Ba₃NF₃ (space group P2₁/m, no. 11) was studied in r²SCAN, where its Fröhlich α (electrons) equals 4.48, its polaron binding energy for electrons equals 189 meV, its dimensionless Fröhlich hole–phonon coupling constant equals 10.3 and its effective LO phonon energy ħω_LO equals 40 meV.
CaFeGa4 (space group Pmma) was studied in r²SCAN, where its mean atomic volume equals 17.5 Å3/atom.
Ru₂TaIn (space group P4/mmm, no. 123) was studied in r²SCAN, where its L* (CIELAB colour) equals 78, its redness (a*) equals -2, its CIELAB yellow-blue coordinate b* equals -1 and its colour coordinate C* (CIELAB) equals 2.
C3H7O2N (space group P-1) was studied in r2SCAN+rVV10, where its shortest H–N distance equals 1.01 Å, its shortest C–H distance equals 1.09 Å and its shortest C–O distance equals 1.24 Å.
Within r²SCAN, Sc₆C₂O₂N (space group C2/m, no. 12) is found to have a partial DOS of Sc 3d states at EF per eV and Sc atom of 0.36, a partial DOS of C 2p states at EF per eV and C atom of 0.036, a partial DOS of O 2p states at EF per eV and O atom of 0.023 and a partial DOS of N 2p states at EF per eV and N atom of 0.017.
Within r²SCAN, YHfN₂ (space group R-3m, no. 166) is found to have an electronic DOS in a window of about ±0.2 eV centered on the Fermi energy of 0.214 states/eV per atom and an average Fermi velocity of 9.152 10⁵ m/s.
Within r2SCAN+U, CuMn₄O₈ (space group C2/m, no. 12) is found to have a rigidity modulus of 49.2 GPa, a tensile modulus of 121 GPa, a Poisson ratio of 0.23, a density ρ of 4.51 g/cm^3, a bulk modulus B of 60.6 GPa and a Ranganathan–Ostoja-Starzewski anisotropy index of 5.3.
Ta₂CoIr₃ (space group R-3m, no. 166) was studied in PBEsol+SOC, where its electronic DOS in a window of about ±0.2 eV centered on the Fermi energy equals 1.162 states/eV per atom.